DFT results

| Crystal | Symmetry | Case | Method | Remark | Result |
|---|---|---|---|---|---|
| CaAlO(BO3) | #37 | aluminum antisite on the calcium site, at the chemical potential limit most favorable to the defect | r2SCAN with HSE06 band edges | - | ΔEf(q = +1) with the Fermi energy at the VBM -2.32 eV; ΔEf(q = -1) with the Fermi energy at the VBM 9.50 eV |
| Sc3Ga5O12 | Ia-3d | O vacancy, in the growth that favours it most | r2SCAN with HSE06 band edges | further charges may be stable | ΔEf(q = +1) with the Fermi energy at the VBM -1.80 eV; ΔEf(q = 0) with the Fermi energy at the VBM 1.05 eV |